Simulation summary

| Formula | Space group | Method | Volume of the unit cell [Å³] | Number of formula units Z |
|---|---|---|---|---|
| Zr-Tl-Ga compound ZrTl<sub>2</sub>Ga | I4/mmm, tetragonal | r2SCAN meta-GGA | 175.2 | 2 |